Task: estimate the GGA-PBE result for cadmium metatantalate (P21/c).
Answer: total spin moment per formula unit 0.00 μB

Task: estimate the r²SCAN result for KLiF2 (C2/c).
Answer: total spin moment per formula unit 0.00 μB

Task: estimate the r²SCAN result for Th3Os2Ga2 (Immm).
Answer: total spin moment per formula unit 0.00 μB

Task: estimate the AM05+SOC result for γ′-tetracobalt nitride.
Answer: total spin moment per formula unit 6.16 μB

Q: What does r²SCAN give for Sr2LaVO6 (Cmc21)?
A: The total spin moment per formula unit is 0.00 μB.

Task: estimate the r²SCANh result for CuAl2NbN4 (I-4).
Answer: total spin moment per formula unit 0.00 μB

Q: What does r²SCAN give for Zr2Co2In (P4/mbm)?
A: The total spin moment per formula unit is 0.00 μB.

Task: estimate the r²SCAN result for Ba3Al2Ge4 (C2/m).
Answer: total spin moment per formula unit 0.00 μB

Q: What does DFT-LDA give for MnCo2Ni (Pmm2) (remark: another spin order may be lower)?
A: The total spin moment per formula unit is 4.5 μB.

Task: estimate the HSE result for LiSrP (P4/nmm).
Answer: total spin moment per formula unit 0.00 μB

Q: What does r²SCAN+D4 give for Pt2Al3O6H (P-3m1)?
A: The total spin moment per formula unit is 0.00 μB.

Q: What does GGA-PBE give for Rb2TiBr6 (Fm-3m)?
A: The total spin moment per formula unit is 0.00 μB.

Q: What does GGA-PBEsol give for IrCo6 (Cmcm) (remark: another spin order may be lower)?
A: The total spin moment per formula unit is 10.35 μB.

Task: estimate the r²SCAN result for Sc3MnB7 (Cmcm).
Answer: total spin moment per formula unit 0.00 μB

Task: estimate the r²SCAN result for TiAuSn (P63mc).
Answer: total spin moment per formula unit 0.00 μB

Task: estimate the r²SCAN+SOC result for B2 CoFe.
Answer: total spin moment per formula unit 4.81 μB

Q: What does r²SCAN give for CsKO2 (P63/mmc)?
A: The total spin moment per formula unit is 0.00 μB.

Task: estimate the GGA-PBE result for Co2Au (I4/mmm) (remark: another spin order may be lower).
Answer: total spin moment per formula unit 3.45 μB

Task: estimate the r²SCAN+rVV10 result for LaHf3As4 (Pbam).
Answer: total spin moment per formula unit 0.00 μB

Task: estimate the HSEsol result for FeRu4CoAl6 (Amm2) (remark: not the ground state).
Answer: total spin moment per formula unit 3.69 μB

Task: estimate the r²SCAN+rVV10 result for BeW2S7 (C2).
Answer: total spin moment per formula unit 0.00 μB

Q: What does r²SCAN give for Nd6ScMg22 (R3m) (remark: 4f moments left out)?
A: The total spin moment per formula unit is 0.00 μB.

Task: estimate the r²SCAN result for cadmium sulfate (P3121).
Answer: total spin moment per formula unit 0.00 μB

Q: What does HSE give for GeBO3 (P21/c)?
A: The total spin moment per formula unit is 0.00 μB.